First-principles data

Bi4Rh4Se3S in R3, No. 146, +1.6% uniaxial strain along [11-20]; HISS+SOC; calculated smallest direct gap: 1.212 eV; energy relative to the unstrained cell: 2.728 meV/atom; uniaxial stress, positive in tension: 2.677 GPa
SnAu2 in Pnma, No. 62, 119Sn Mössbauer spectroscopy; DFT (r2SCAN); isomer shift against CaSnO3 or SnO2 (Sn): 2.50 mm/s; quadrupole splitting (Sn): 0.46 mm/s; field gradient Vzz (Sn): -5.53 ×10²¹ V/m²; field gradient's asymmetry (Sn): 0.02
monoclinic gallium oxide, pair made of zinc replacing gallium and nitrogen replacing oxygen; DFT (r2SCAN) (remark: N_O–Zn_Ga(+6) is lower with its parts further apart; N_O–Zn_Ga(+6) may not be converged; the host may rearrange around N_O–Zn_Ga(+4)); transition level above valence band (+6/+4): -0.61 eV
(101)-oriented MoSi2-type AlAu2 surface in I4/mmm, No. 139, 6.2 Å film; vdW-DF; calculated band gap: 0.00 eV [observed: bulk AlAu2 (phase not stated): band gap = 0 eV (metallic, no gap)]
FeY3Se in P2_1/m, No. 11; DFT (r2SCAN); slowest magnon speed: 2.2 km/s
Ra2MgWO6 in Fm-3m; r2SCAN shifted to the HSE06 gap; onset of direct absorption at 10 per μm: 4.86 eV; direct absorption at 589 nm: 0.00 per μm; efficiency of an ideal solar cell 0.5 μm thick by direct absorption: 0.0 %
wurtzite ZnTe in P63mc; DFT (r2SCAN); Frohlich coupling (hole): 0.51; Frohlich coupling (electron): 0.24
CoWP in P2_1/m, No. 11; DFT (r2SCAN); electrons per atom (filled shells, W 5d): 5.3; band centre from the Fermi level (filled shells, W 5d): -3.48 eV; electrons per atom (filled shells, Co 3d): 7.9; band centre from the Fermi level (filled shells, Co 3d): -2.53 eV; electrons per atom (filled shells, P 3p): 3.5; band centre from the Fermi level (filled shells, P 3p): -6.25 eV
(010)-oriented Sc5Se3 surface in Pnma, No. 62; DFT (r2SCAN); surface energy: 0.71 J/m2
Pt8Fe in I4/mmm, No. 139; DFT (r2SCAN); bulk modulus: 261 GPa
Pu2O2S (plutonium(III) oxysulfide) in P-3m1, No. 164, +2.4% uniaxial strain along [0001]; HSE12s; calculated band gap: 1.38 eV
InBiBa2S5 in Cmc2_1, No. 36; r2SCAN+rVV10; formation energy: -1.52 eV/atom
(100)-oriented CsCl-type GaRu surface, a half layer of Ga termination above Ru; DFT (r2SCAN); tensile surface stress averaged over directions: 0.3 N/m
(20-21)-oriented GaNiZr surface in P-62m, No. 189, no spin; DFT (r2SCAN); surface energy: 2.03 J/m2
Ge2SiO6 in C2/c, No. 15, holes; HSE06+SOC (remark: The holes are so heavy that they may hop rather than move in bands, which the calculation assumes); highest power factor over relaxation time (300 K): 17 ×10¹⁰ W/(m K² s); highest power factor over relaxation time (600 K): 21 ×10¹⁰ W/(m K² s); highest power factor over relaxation time (900 K): 21 ×10¹⁰ W/(m K² s)
La2MgCrO6 in P-1; r2SCAN+U; electron mass (at 6° from a): 1.5 m_e; electron mass (at 6° from b): 1.8 m_e
Ag3Nb5 in C2/m, No. 12; DFT-PBEsol; calculated band gap: 0.00 eV
AcAg2NaF8 in I422, No. 97; DFT (r2SCAN); nearest neighbours (Ag–F): 2.10 Å; nearest neighbours (Na–F): 2.46 Å; nearest neighbours (Ac–F): 2.50 Å
Nb2ScRb3O8 in P-3m1, No. 164; DFT (r2SCAN); energy above hull: 18 meV/atom; cohesive energy: 5.80 eV/atom; density: 4.14 g/cm³
Ga2Al2As3Bi in R3m, No. 160; DFT (r2SCAN); formation energy: -0.37 eV/atom
amorphous Ta0.51Si0.26Ti0.23O2.25; r2SCAN with HSE06's shift (remark: a learned potential made the glass); calculated Tauc gap: 4.419 eV; refractive index at 633 nm: 1.996
TeS7Cl2 in Pnma, No. 62; r2SCAN+rVV10; nearest neighbours (S–S): 2.01 Å; nearest neighbours (Te–Cl): 2.42 Å
ZrP2S7 in Fddd, (101) surface, ending in S over S, from the bulk band edges; r2SCAN+rVV10; surface electron affinity: 4.58 eV
Sb2O5 (antimony pentoxide) in Cmmm, No. 65; r2SCAN shifted to the HSE06 gap; refractive index at long wavelengths: 1.90; electronic permittivity: 3.60; refractive index at 589 nm: 2.03; birefringence at long wavelengths: 0.033; birefringence at 589 nm: 0.073; onset of direct absorption at 1 per μm: 2.16 eV [observed: Sb2O5 (C2/c): refractive index = 2 (at 589 nm)]